Calculated properties

crystal & space group & functional & remark & highest infrared-active longitudinal optical mode frequency [cm-1] \\
\hline
Y3Sb5O12 & I-43m & r2SCAN & - & 702 \\
K$_2$SnBr$_6$ & #128 & r2SCAN and r2SCAN+rVV10 & has imaginary modes & 236 \\
IrO$_{6}$Sr$_{2}$Zn & I4/m & r2SCAN and HSE06 & - & 742 \\
C$_6$H$_4$Cu$_2$N$_2$S$_2$ & #40 & r2SCAN and r2SCAN+rVV10 & - & 3214 \\
PrP3O9·3H2O & P-6 & r2SCAN & - & 3748 \\
Ca2Ru2O7 & Ima2 & r2SCAN and HSE06 & - & 820 \\
KNa$_2$BO$_3$ & #59 & r2SCAN & - & 1340 \\
Ba2GaSbO6 & Fm-3m & r2SCAN & - & 671 \\
Sr$_7$Hf(BO$_3$)$_6$ & #148 & r2SCAN & - & 1390 \\
La3Ga5O12 & Ia-3d & r2SCAN & - & 667 \\
MgIn$_2$GeO$_6$ & #146 & r2SCAN & - & 679 \\
KB$_3$H$_8$ & #11 & r2SCAN & - & 2561 \\